DFT results

GGA-PBEsol run on CeRuSbO in P4/nmm, tetragonal finished: bulk modulus = 100 GPa
r²SCAN run on NaAgIn2O4 in P6_3/mmc, hexagonal finished: bulk modulus = 113 GPa
r2SCAN+rVV10 run on orthorhombic PdS2 in Pbca finished: bulk modulus = 53 GPa
EAM (force field) run on Pt3Ni5 in P4/mmm, tetragonal finished: bulk modulus = 195 GPa
r2SCAN+rVV10 run on C3H3N7O3 in P-1 finished: bulk modulus = 16 GPa
r2SCAN+rVV10 run on (NH4)2Zn2P6O18·8H2O in P-1, triclinic finished: bulk modulus = 40 GPa
GGA-PBEsol run on Tl4SiGe3P4 in Cm, monoclinic finished: bulk modulus = 58 GPa
GGA-PBEsol run on Ni2Pd6Te in C2/m, monoclinic finished: bulk modulus = 173 GPa